Calculated properties

With r2SCAN+rVV10 with HSE06 band edges, we obtain for a rhombohedral Ga₂O₃(0001)/rhombohedral MgTiO₃(0001) stack a ΔEv (Ga₂O₃ relative to MgTiO₃) of 0.779 eV and a ΔEc (Ga₂O₃ relative to MgTiO₃) of 0.147 eV. With DFT-r2SCAN, we obtain for the tetragonal GaPtZr₄ (100) surface (I422) (film 13.3 angstroms in thickness) a specific surface energy of 1.98 J m⁻².